Formula, Space group, Case, Method, Remark, Result
TiNbGe₂Si₂, "F222, No. 22", -, r2SCAN, -, bulk modulus 151 GPa
Ba(BrO₃)₂·H₂O, "C2/c, No. 15", conduction electrons, HSE06 with spin–orbit coupling, -, Seebeck coefficient at 900 K (doping 1e+18 per cm³) -745 μV/K; Seebeck coefficient at 900 K (doping 1e+19 per cm³) -546 μV/K; Seebeck coefficient at 900 K (doping 1e+20 per cm³) -348 μV/K; Seebeck coefficient at 900 K (doping 1e+21 per cm³) -154 μV/K
Ta₄AlB, "P4/mcc, No. 124", -, r2SCAN, -, absorption of a small sphere in water (400 to 700 nm) 11 μm²/μm³; absorption of a small sphere in water (700 to 1350 nm) 3.9 μm²/μm³
Cu₂AsTe, "P6̄m2, No. 187", -, MACE-MPA-0 (machine-learned potential), -, shear modulus (Hill average) 17.70 GPa; Young's modulus (Hill average) 49.60 GPa; elastic constant C11 118.9 GPa; elastic constant C12 78.04 GPa; elastic constant C13 68.39 GPa; elastic constant C33 94.02 GPa
Ca3GeCl3, Pm-3m, -, PBEsol, -, magnetic moment 0.00 μB/atom
Ti₂Cr₂GaS₈, "Imm2, No. 44", "neutral antisite gallium on the chromium sublattice (Ga(Cr)), 26-atom simulation cell, with respect to the elemental phases", SCAN+rVV10, doubtful: it includes the strain energy of another functional's geometry, formation energy 1.25 eV
Mg₂ZrO₄, "C2/m, No. 12", conduction electrons, r2SCAN with spin–orbit coupling, -, Seebeck coefficient at 300 K (doping 1e+18 per cm³) -502 μV/K; Seebeck coefficient at 300 K (doping 1e+19 per cm³) -307 μV/K; Seebeck coefficient at 300 K (doping 1e+20 per cm³) -137 μV/K; Seebeck coefficient at 300 K (doping 1e+21 per cm³) -58 μV/K
MnSc₂Se₂S₂, "Cm, No. 8", -, r2SCAN shifted to the HSE06 gap, -, refractive index at 589 nm (at 31° from c) 3.07; refractive index at 589 nm (along b) 3.17; refractive index at 589 nm (at 59° from a) 3.34